Computed values

PET-OMat-S (machine-learned potential) run on ZnSiN2 [R3m], at 9 GPa finished: κ_l,avg (300 K) = 56.87 W/mK, κ_L perpendicular to c at room temperature = 61.89 W/mK, κ_L along the c axis at room temperature = 46.84 W/mK, average lattice thermal conductivity of the isotopically pure crystal at room temperature = 66.29 W/mK
PET-OMat-S+D3(BJ) (machine-learned potential) run on 1T-HfSe2, -0.5% uniaxial strain along [0001] finished: κ_l,avg (300 K) = 6.802 W/mK, κ_L perpendicular to c at room temperature = 9.093 W/mK, κ_L along the c axis at room temperature = 2.220 W/mK, average lattice thermal conductivity of the isotopically pure crystal at room temperature = 6.880 W/mK